Ca₃Hf₂ZrN₆ in C2/m by hybrid DFT (HSE06) -> calculated direct gap Eg^dir 2.26 eV, calculated energy gap including spin-orbit interaction 1.39 eV, calculated spin-orbit-corrected direct band-gap energy 2.17 eV